Ca2AgGe2 (space group C2/m) by r2SCAN → magnetization M 0.0 μ_B/atom
orthorhombic tin zinc oxide Sn$_{3}$ZnO$_{4}$ (space group Amm2, orthorhombic) by rVV10 → lowest optical-branch frequency at the BZ center (negative for an imaginary mode) 67.08 cm-1
monoclinic lithium calcium manganese nitride Li$_{4}$Ca$_{3}$Mn$_{2}$N$_{6}$ (space group C2/m, monoclinic) by r2SCAN → occupation n_3d per Mn atom 5.3, Mn 3d-band center vs. VBM (occupied states) -3.41 eV, occupation n_2p per N atom 4.5, N 2p-band center vs. VBM (occupied states) -3.68 eV
orthorhombic intermetallic La$_{2}$Ir$_{5}$Cu$_{5}$ (space group Pmmm, orthorhombic) by r2SCAN → reflectivity at 450 nm 54 %, reflectivity at 550 nm 61 %, reflectivity at 633 nm 64 %, reflectivity at 650 nm 64 %
BaCr(PO4)2 (space group C2/m) by r2SCAN+U shifted to the HSE06 gap → index of refraction at 33° to the a-axis for a wavelength of 589 nm 1.84, refractive index at 589 nm at 39° to the c axis 2.08, real part of the refractive index for E ∥ b at 589 nm 2.16
MgSc6Hf(AsO4)8 (space group I-42m) by r2SCAN → K$_{0}$ 158 GPa
cubic lanthanum tin carbide La$_{6}$Sn$_{2}$C (space group Fm$\bar{3}$m, cubic) by r2SCAN → La quadrupolar asymmetry parameter η$_{Q}$ 0.02
orthorhombic intermetallic Tb$_{5}$Pd$_{2}$In$_{4}$ (space group Pbam, orthorhombic) by r2SCAN → DOS at the Fermi level 0.57 per eV per atom